Computed values

Q: What does r²SCAN give for NbVSn (space group I4mm)?
A: The cell volume V is 105.4 Å³ and the number of formula units Z is 2.

Q: What does SCAN+rVV10 give for SnSe$_2$O$_6$ (space group P2$_1$/c, #14)?
A: The cell volume V is 262.8 Å³ and the number of formula units Z is 2.

Q: What does r²SCAN give for YScIrNi (space group F$\bar{4}$3m, #216)?
A: The cell volume V (Z = 4) is 286.4 Å³ and the volume per atom is 17.90 Å³.

Q: What does r2SCAN+rVV10 give for RbP$_5$ (space group Pmc2$_1$, #26)?
A: The cell volume V (Z = 4) is 605.0 Å³.

Task: estimate the GGA-PBE result for Mn$_2$Pd (space group I4/mmm, #139).
Answer: cell volume V 85.38 Å³, number of formula units Z 2 and volume per atom 14.23 Å³

Q: What does r2SCANh give for AgZn2InO4 (space group I-42m)?
A: The cell volume V is 219.0 Å³ and the number of atoms in the cell is 16.

Task: estimate the SevenNet-l3i5 (machine-learned potential) result for Sn$_2$CGe (space group P3m1, #156).
Answer: cell volume V (16 atoms) 362.2 Å³

Q: What does r2SCAN+U give for BaMn(SO$_4$)$_2$ (space group P321, #150)?
A: The cell volume V (12 atoms) is 172.8 Å³.

Task: estimate the r²SCAN result for NaCu$_2$F$_6$ (space group C2/c, #15).
Answer: cell volume V (Z = 4) 399.6 Å³

Task: estimate the MS-PBEl result for Al5PAs3Sb (space group Imm2).
Answer: cell volume V (20 atoms) 480.9 Å³

Task: estimate the r²SCAN result for VRu3 (space group Pm-3m).
Answer: cell volume V 53.80 Å³ and number of formula units Z 1

Task: estimate the LC-ωPBE result for CaBeZn$_2$S$_4$ (space group P3m1, #156).
Answer: cell volume V (Z = 1) 162.0 Å³

Task: estimate the SevenNet-0 (machine-learned potential) result for ScIn$_2$GaO$_6$ (space group R3, #146).
Answer: cell volume V (hexagonal axes, Z = 3) 363.8 Å³

Q: What does PET-OMAD-S (machine-learned potential) give for PZT 50/50 (Pb$_2$ZrTiO$_6$) (space group I4mm, #107)?
A: The cell volume V is 266.4 Å³ and the number of atoms in the cell is 20.

Q: What does HSE give for tetragonal lanthanum vanadate (space group I4$_1$/amd, #141)?
A: The cell volume V is 362.8 Å³ and the number of atoms in the cell is 24.

Q: What does PBE+D3(BJ) give for W3MoS8 (space group Pmm2)?
A: The cell volume V is 208.4 Å³, the number of formula units Z is 1 and the volume per atom is 17.37 Å³.

Task: estimate the vdW-DF3-opt2 result for YInSe2 (space group R3m).
Answer: cell volume V (hexagonal axes) 338.3 Å³ and number of formula units Z 3

Q: What does r²SCAN give for Zr4RhIn (space group P4/mmm)?
A: The cell volume V is 126.8 Å³ and the number of atoms in the cell is 6.

Q: What does r2SCAN+U give for perovskite MnVO$_3$?
A: The cell volume V is 200.0 Å³ and the number of formula units Z is 4.

Task: estimate the r²SCAN result for CrMnAl (space group I4mm).
Answer: cell volume V (6 atoms) 70.64 Å³

Q: What does r²SCAN give for AgCuPdSn (space group Pmmm, #47)?
A: The cell volume V is 64.92 Å³, the number of atoms in the cell is 4 and the volume per atom is 16.23 Å³.

Task: estimate the HSE12s result for C15 NbCo2 (space group Fd-3m).
Answer: cell volume V 297.2 Å³ and number of formula units Z 8

Q: What does PET-MAD-S 1.6 (machine-learned potential) give for KSnBi (space group P6$_3$mc, #186)?
A: The cell volume V is 230.9 Å³ and the number of formula units Z is 2.

Q: What does r2SCAN+U give for NiHf(BO$_3$)$_2$ (space group P2/c, #13)?
A: The cell volume V is 194.8 Å³ and the number of atoms in the cell is 20.

Task: estimate the r²SCAN result for Ti$_3$VCN$_3$ (space group R3m, #160).
Answer: cell volume V (hexagonal axes) 225.0 Å³ and number of formula units Z 3

Q: What does LDA give for CaCu5-type YCu$_5$?
A: The cell volume V is 83.01 Å³ and the number of formula units Z is 1.

Q: What does PET-OMat-S (machine-learned potential) give for 1T-rhodium ditelluride (space group P$\bar{3}$m1, #164)?
A: The cell volume V (3 atoms) is 74.20 Å³.

Q: What does GGA-PBEsol give for NaHg (space group Cmmm, #65)?
A: The cell volume V (Z = 4) is 196.9 Å³.

Q: What does vdW-DF-cx give for Ba3Ta2Se9 (space group P21/c)?
A: The cell volume V (56 atoms) is 1547 Å³ and the volume per atom is 27.62 Å³.

Q: What does r2SCAN+rVV10 give for potassium zinc phosphide (KZn4P3) (space group R-3m)?
A: The cell volume V (hexagonal axes, Z = 3) is 470.6 Å³ and the volume per atom is 19.61 Å³.

Task: estimate the PET-OMAD-S (machine-learned potential) result for RhAu$_2$Zn$_3$ (space group P4/mmm, #123).
Answer: cell volume V 87.15 Å³ and number of formula units Z 1

Task: estimate the PET-OMAD-S (machine-learned potential) result for NbRu$_2$Mo$_5$ (space group I4/mmm, #139).
Answer: cell volume V 242.1 Å³ and number of formula units Z 2